HSE06 + SOC run on GaCaSrGeN (P2₁/m, no. 11), free carriers (electrons) finished: maximum PF/τ at room temperature = 13 ×10¹⁰ W/(m K² s), maximum PF/τ at 600 K = 30 ×10¹⁰ W/(m K² s), maximum PF/τ at 900 K = 45 ×10¹⁰ W/(m K² s)
DFT-r2SCAN run on half-Heusler SnPdHf (remark: signs depend on the cell's orientation) finished: ionic Pockels tensor component r41^ion = -0.77 pm/V
DFT-HSE06 run on C₁₄H₁₀Cl₂Cu₂N₄ (P2₁/c, no. 14) finished: calculated min. direct gap = 1.75 eV, bandgap calculated with spin–orbit coupling (SOC) = 1.69 eV
r2SCAN+rVV10 run on ordered RbI₀.₆Br₀.₄ (C2/m, no. 12) finished: NN Rb–Br separation = 3.46 Å, NN Rb–I separation = 3.59 Å
r2SCAN+D3(BJ) run on Rh₆Mg₂C(111) (Fm-3m, no. 225), 9.0-Å-thick slab finished: surface energy γ = 2.4 J m-2
DFT-HSE06 run on ordered Ge₀.₆₂₅Si₀.₃₇₅ (P6₃mc, no. 186) finished: calculated min. direct gap = 0.74 eV, bandgap calculated with spin–orbit coupling (SOC) = 0.64 eV, ρ = 4.27 g/cc, energy above the convex hull of competing phases = 28 meV per atom
DFT-r2SCAN run on ZrMgSb (I4/mmm, no. 139) finished: worst-axis resistivity scaling figure of merit ρ_0 × λ = 161 ×10⁻¹⁶ Ω m²
r2SCAN+rVV10 with HSE06 band edges run on ErMg (110)/SiGe (110) Schottky contact (remark: this method failed a lab check: a barrier's change between two metals on one substrate; 4f levels left out) finished: Schottky barrier Φ_n = 0.571 eV, Schottky barrier Φ_p = 0.437 eV
r2SCAN+rVV10 run on Ti₈BaS₁₆ (P-3m1, no. 164) finished: dip position in the reflection spectrum = 400 nm, R at the reflectance dip = 21 %
r2SCAN+U run on rhombohedral FeLaO₃ finished: ρ = 6.63 g/cc [observed: FeLaO3 (perovskite, Pnma): density 6.631 g/cm³ (from unit-cell volume)]
r2SCAN, for the best-conducting or the mean polarisation run on Al₂Ti₅C₃ MAX phase (remark: above a zero of ε1 at 1.30 eV that is too damped to count) finished: energy of the first plasmon for the polarisation of highest conductivity or averaged over polarisations = 16.71 eV
DFT-r2SCAN run on GaRaH₅ (P2₁, no. 4) finished: heat of formation = -0.3 eV/atom
r2SCAN+rVV10 run on Y₈SiTe₃Se₃ (R-3m, no. 166) finished: heat of formation = -1.6 eV/atom
PET-MAD-S 1.6 (machine-learned potential) run on In₂GaZnAu₄Ba₂ (C222, no. 21) finished: G_VRH = 16.89 GPa, Hill Young's modulus E_H = 46.45 GPa, highest Γ-point phonon frequency of the simulation cell = 153.6 cm-1, excess enthalpy over a mechanical mixture of I-4m2 BaAu₂ZnIn and I-4m2 BaAu₂GaIn = 3.511 meV per atom, Hill-averaged Poisson ratio = 0.375, aggregate compressional wave velocity V_P = 2.968 km/s
r2SCAN with HSE06 band edges run on MnP4 (Cc), C on P's site, site 4a at 0.29 0.06 0.52 finished: photoluminescence linewidth at room temperature for recombination of a valence-band hole with the defect in charge state -1 = 0.23 eV
DFT-r2SCAN run on Pt₂PdSrO₆ (Cmmm, no. 65) finished: E_hull = 1 meV per atom, cohesive energy = 4.61 eV/atom, ρ = 9.18 g/cc, formation energy E_f calculated with spin–orbit coupling (SOC) = -1.202 eV/atom
r2SCAN+U run on Co₂Sr₂O₅ (P4/mmm, no. 123) finished: E_hull = 32 meV per atom, ρ = 5.52 g/cc
DFT-r2SCAN run on Rb₂MgC₂O₆ (R-3m, no. 166) finished: bulk modulus divided by modulus of rigidity = 2.21, longitudinal acoustic velocity = 4.95 km/s, transverse wave speed c_T = 2.63 km/s, Debye-averaged speed of sound = 2.94 km/s, Θ_D = 371 K, amorphous limit of the lattice thermal conductivity = 1.0 W/mK
DFT-r2SCAN run on CrFe4Pd15 (P4/mmm) finished: free-carrier plasma frequency = 4.33 eV, rms band velocity at the Fermi level = 3.97 ×10⁵ m/s, ρλ = 14.5 ×10⁻¹⁶ Ω m², ħω_p,min = 3.95 eV, largest principal plasma frequency = 4.50 eV, figure of merit ρλ along the optimal transport axis = 12.7 ×10⁻¹⁶ Ω m²
Meep, on r2SCAN run on Ni₂SrP₄ (Fddd, no. 70), gap: HSE06, wavelength: 193, period: 100, width: 30, height: 300 finished: WGP ER (λ = 193 nm) = 50.0 dB, transmission of the wire grid at 193 nm = 10 %
r2SCAN+rVV10 with HSE06 band edges run on InSiSe₃ (C2/m, no. 12), selenium-site phosphorus (PSe), crystallographic site 4i, (x, y, z) = (0.31, 0, 0.39) (remark: further charges may be stable) finished: E(1-/1+) - E_VBM = 0.10 eV, E_CBM - E(1-/1+) = 1.15 eV
PET-OMat-S (machine-learned potential) run on CuNiCo₅(11-20) (R3m, no. 160), 3.7-Å-thick slab finished: surface energy γ = 2.4 J m-2
DFT-PBEsol run on Zn₂NiSc₃ (P-3m1, no. 164), at a pressure of 6 GPa finished: cell volume per atom = 16 Å3/atom
r2SCAN+U run on Fe₂Ba₃TeO₉ (P6₃mc, no. 186), temp. 300 K finished: κ_L = 2.6 W/mK, isotopically pure lattice thermal conductivity = 2.6 W/mK, phonon thermal conductivity κ_ph in grains of size 100 nm = 2.1 W/mK, lattice heat diffusivity = 1.1 mm²/s, heat capacity at constant volume (C_v) = 2.44 MJ/(m³ K), anharmonic phonon line width in % of frequency (heat-capacity-weighted average) = 2.4
AM05 run on Bi₃GaMn₂ (P-4m2, no. 115) finished: density of states within about 0.2 eV of the Fermi energy = 0.671 states/eV per atom, spin polarization P close to the Fermi level = -42.31 %, maximum site-projected spin moment = 3.603 μ_B
DFT-r2SCAN run on RhFeYSi₂ (I-4m2, no. 119) finished: slope of ln(magnetic moment) vs. ln(volume) = 5.15, bulk modulus = 133 GPa
DFT-r2SCAN run on SnHfRu₂ (P4/mmm, no. 123) finished: heat of formation = -0.6 eV/atom
DFT-r2SCAN run on Zn₂Cd₃Se₄Te (Imm2, no. 44) finished: average electron effective mass = 0.10 m_0
DFT-r2SCAN run on Co₅FeMn₆(101) (Immm, no. 71) finished: surface energy γ = 2.4 J m-2
r2SCAN+rVV10 run on TlUSeS2 (Pmmn) finished: hole effective mass along b = 0.41 m_0, effective mass of holes in the c direction = 1.5 m_0, a-axis hole mass m_h,a = 2.4 m_0
r2SCAN+rVV10 run on EuCaRb₂P₂ (P-4m2, no. 115) finished: principal component of the electric field gradient at the phosphorus site = -1.98 ×10²¹ V/m², EFG asymmetry parameter η at the P site = 0.56
DFT-r2SCAN run on ScGdRb₂O₄ (Pbcm, no. 57) finished: incompressibility = 93 GPa